First-principles data

crystal & space group & theory & result \\
\hline
Rb10Au4Se & R-3m & r²SCAN & plasma energy 1.35 eV; rms Fermi velocity ⟨v_F²⟩^(1/2) 2.33 ×10⁵ m/s; resistivity–mean free path product (ρλ) 67.8 ×10⁻¹⁶ Ω m²; smallest principal plasma frequency 0.85 eV; maximum plasma frequency 1.54 eV; resistivity scaling figure of merit ρλ for the best axis 52.5 ×10⁻¹⁶ Ω m² \\
GaZn$_2$Ir$_4$Zr & No. 123 & r²SCAN & plasma energy 4.90 eV; rms Fermi velocity ⟨v_F²⟩^(1/2) 8.68 ×10⁵ m/s; resistivity–mean free path product (ρλ) 18.1 ×10⁻¹⁶ Ω m²; smallest principal plasma frequency 4.71 eV; maximum plasma frequency 5.27 eV; resistivity scaling figure of merit ρλ for the best axis 15.6 ×10⁻¹⁶ Ω m² \\
Fe14GaGe & Cmmm & r²SCAN & plasma energy 4.75 eV; rms Fermi velocity ⟨v_F²⟩^(1/2) 4.50 ×10⁵ m/s; resistivity–mean free path product (ρλ) 11.8 ×10⁻¹⁶ Ω m²; smallest principal plasma frequency 4.54 eV; maximum plasma frequency 5.00 eV; resistivity scaling figure of merit ρλ for the best axis 10.1 ×10⁻¹⁶ Ω m² \\
SnPd$_5$Hf & No. 123 & r²SCAN & plasma energy 2.88 eV; rms Fermi velocity ⟨v_F²⟩^(1/2) 5.19 ×10⁵ m/s; resistivity–mean free path product (ρλ) 36.2 ×10⁻¹⁶ Ω m²; smallest principal plasma frequency 2.79 eV; maximum plasma frequency 2.92 eV; resistivity scaling figure of merit ρλ for the best axis 34.9 ×10⁻¹⁶ Ω m² \\
Ir$_4$NiFe$_5$ & No. 123 & r²SCAN & plasma energy 3.53 eV; rms Fermi velocity ⟨v_F²⟩^(1/2) 4.09 ×10⁵ m/s; resistivity–mean free path product (ρλ) 17.4 ×10⁻¹⁶ Ω m²; smallest principal plasma frequency 3.36 eV; maximum plasma frequency 3.62 eV; resistivity scaling figure of merit ρλ for the best axis 16.8 ×10⁻¹⁶ Ω m² \\
La5Ge3 & P63/mcm & r²SCAN & plasma energy 1.73 eV; rms Fermi velocity ⟨v_F²⟩^(1/2) 2.33 ×10⁵ m/s; smallest principal plasma frequency 1.64 eV; maximum plasma frequency 1.89 eV \\
Pd$_5$Ti$_2$ & No. 15 & r²SCAN & plasma energy 2.55 eV; rms Fermi velocity ⟨v_F²⟩^(1/2) 2.27 ×10⁵ m/s; resistivity–mean free path product (ρλ) 19.1 ×10⁻¹⁶ Ω m²; smallest principal plasma frequency 2.32 eV; maximum plasma frequency 2.82 eV; resistivity scaling figure of merit ρλ for the best axis 15.9 ×10⁻¹⁶ Ω m² \\
MnCmOTe$_2$ & No. 12 & r²SCAN & plasma energy 2.28 eV; rms Fermi velocity ⟨v_F²⟩^(1/2) 4.56 ×10⁵ m/s; resistivity–mean free path product (ρλ) 46.1 ×10⁻¹⁶ Ω m²; smallest principal plasma frequency 1.72 eV; maximum plasma frequency 2.81 eV; resistivity scaling figure of merit ρλ for the best axis 32.7 ×10⁻¹⁶ Ω m² \\
In$_3$Sr$_2$Ge & No. 25 & r²SCAN & plasma energy 3.27 eV; rms Fermi velocity ⟨v_F²⟩^(1/2) 5.92 ×10⁵ m/s; resistivity–mean free path product (ρλ) 28.6 ×10⁻¹⁶ Ω m²; smallest principal plasma frequency 2.77 eV; maximum plasma frequency 3.56 eV; resistivity scaling figure of merit ρλ for the best axis 25.1 ×10⁻¹⁶ Ω m² \\
In$_2$AuLa & No. 63 & r²SCAN & plasma energy 3.20 eV; rms Fermi velocity ⟨v_F²⟩^(1/2) 4.66 ×10⁵ m/s; resistivity–mean free path product (ρλ) 26.6 ×10⁻¹⁶ Ω m²; smallest principal plasma frequency 3.01 eV; maximum plasma frequency 3.51 eV; resistivity scaling figure of merit ρλ for the best axis 23.6 ×10⁻¹⁶ Ω m² \\
Ba2RhPd3Sb4 & P-4m2 & r²SCAN & plasma energy 3.91 eV; rms Fermi velocity ⟨v_F²⟩^(1/2) 4.96 ×10⁵ m/s; resistivity–mean free path product (ρλ) 17.4 ×10⁻¹⁶ Ω m²; smallest principal plasma frequency 1.31 eV; maximum plasma frequency 4.70 eV; resistivity scaling figure of merit ρλ for the best axis 12.2 ×10⁻¹⁶ Ω m² \\
ordered Hf$_{0.5}$Zr$_{0.5}$Zn & No. 225 & r²SCAN & plasma energy 2.27 eV; rms Fermi velocity ⟨v_F²⟩^(1/2) 4.47 ×10⁵ m/s; resistivity–mean free path product (ρλ) 43.9 ×10⁻¹⁶ Ω m² \\
TiCr6P4 & P-6m2 & r²SCAN & plasma energy 0.82 eV; rms Fermi velocity ⟨v_F²⟩^(1/2) 0.97 ×10⁵ m/s; resistivity–mean free path product (ρλ) 77.0 ×10⁻¹⁶ Ω m²; smallest principal plasma frequency 0.71 eV; maximum plasma frequency 0.87 eV; resistivity scaling figure of merit ρλ for the best axis 71.7 ×10⁻¹⁶ Ω m² \\
IrLa$_4$Se$_3$ & No. 65 & r2SCAN+rVV10 & plasma energy 2.32 eV; rms Fermi velocity ⟨v_F²⟩^(1/2) 2.73 ×10⁵ m/s; resistivity–mean free path product (ρλ) 27.4 ×10⁻¹⁶ Ω m²; smallest principal plasma frequency 2.11 eV; maximum plasma frequency 2.44 eV; resistivity scaling figure of merit ρλ for the best axis 26.1 ×10⁻¹⁶ Ω m² \\
Ir$_4$NiLa$_2$Si$_3$ & No. 115 & r²SCAN & plasma energy 2.48 eV; rms Fermi velocity ⟨v_F²⟩^(1/2) 2.84 ×10⁵ m/s; resistivity–mean free path product (ρλ) 25.0 ×10⁻¹⁶ Ω m²; smallest principal plasma frequency 0.96 eV; maximum plasma frequency 2.95 eV; resistivity scaling figure of merit ρλ for the best axis 17.8 ×10⁻¹⁶ Ω m² \\
Sc2FeAu & P4/mmm & r²SCAN & plasma energy 5.52 eV; rms Fermi velocity ⟨v_F²⟩^(1/2) 4.79 ×10⁵ m/s; resistivity–mean free path product (ρλ) 9.18 ×10⁻¹⁶ Ω m²; smallest principal plasma frequency 4.87 eV; maximum plasma frequency 5.82 eV; resistivity scaling figure of merit ρλ for the best axis 7.79 ×10⁻¹⁶ Ω m² \\
HfNi$_2$Si & No. 194 & r²SCAN & plasma energy 3.76 eV; rms Fermi velocity ⟨v_F²⟩^(1/2) 3.25 ×10⁵ m/s; resistivity–mean free path product (ρλ) 14.1 ×10⁻¹⁶ Ω m²; smallest principal plasma frequency 2.42 eV; maximum plasma frequency 4.27 eV; resistivity scaling figure of merit ρλ for the best axis 12.0 ×10⁻¹⁶ Ω m² \\
Pt$_2$FeV$_2$ & No. 12 & r²SCAN & plasma energy 3.71 eV; rms Fermi velocity ⟨v_F²⟩^(1/2) 2.89 ×10⁵ m/s; resistivity–mean free path product (ρλ) 11.6 ×10⁻¹⁶ Ω m²; smallest principal plasma frequency 3.43 eV; maximum plasma frequency 4.05 eV; resistivity scaling figure of merit ρλ for the best axis 10.0 ×10⁻¹⁶ Ω m² \\
MgSi$_2$ & No. 166 & r²SCAN & plasma energy 4.77 eV; rms Fermi velocity ⟨v_F²⟩^(1/2) 8.27 ×10⁵ m/s; resistivity–mean free path product (ρλ) 18.7 ×10⁻¹⁶ Ω m²; smallest principal plasma frequency 3.95 eV; maximum plasma frequency 6.07 eV; resistivity scaling figure of merit ρλ for the best axis 12.6 ×10⁻¹⁶ Ω m² \\
Bi$_2$AuPtBa & No. 11 & r2SCAN+rVV10 & plasma energy 3.46 eV; rms Fermi velocity ⟨v_F²⟩^(1/2) 6.39 ×10⁵ m/s; resistivity–mean free path product (ρλ) 27.6 ×10⁻¹⁶ Ω m²; smallest principal plasma frequency 2.50 eV; maximum plasma frequency 4.09 eV; resistivity scaling figure of merit ρλ for the best axis 20.3 ×10⁻¹⁶ Ω m² \\
PtPdNiTa & No. 119 & r²SCAN & plasma energy 4.23 eV; rms Fermi velocity ⟨v_F²⟩^(1/2) 5.16 ×10⁵ m/s; resistivity–mean free path product (ρλ) 14.8 ×10⁻¹⁶ Ω m²; smallest principal plasma frequency 4.08 eV; maximum plasma frequency 4.52 eV; resistivity scaling figure of merit ρλ for the best axis 12.5 ×10⁻¹⁶ Ω m² \\
Ti$_5$C$_4$O & No. 71 & r²SCAN & plasma energy 4.26 eV; rms Fermi velocity ⟨v_F²⟩^(1/2) 5.14 ×10⁵ m/s; resistivity–mean free path product (ρλ) 15.0 ×10⁻¹⁶ Ω m²; smallest principal plasma frequency 2.68 eV; maximum plasma frequency 5.45 eV; resistivity scaling figure of merit ρλ for the best axis 10.0 ×10⁻¹⁶ Ω m² \\
Ba$_6$AsSe$_2$I$_3$ & No. 12 & r2SCAN+rVV10 & plasma energy 2.96 eV; rms Fermi velocity ⟨v_F²⟩^(1/2) 5.92 ×10⁵ m/s; resistivity–mean free path product (ρλ) 34.1 ×10⁻¹⁶ Ω m²; smallest principal plasma frequency 2.73 eV; maximum plasma frequency 3.09 eV; resistivity scaling figure of merit ρλ for the best axis 31.9 ×10⁻¹⁶ Ω m² \\
NbZr$_3$Y$_3$N$_8$ & No. 166 & r²SCAN & plasma energy 4.32 eV; rms Fermi velocity ⟨v_F²⟩^(1/2) 7.61 ×10⁵ m/s; resistivity–mean free path product (ρλ) 20.0 ×10⁻¹⁶ Ω m²; smallest principal plasma frequency 4.29 eV; maximum plasma frequency 4.40 eV; resistivity scaling figure of merit ρλ for the best axis 19.0 ×10⁻¹⁶ Ω m² \\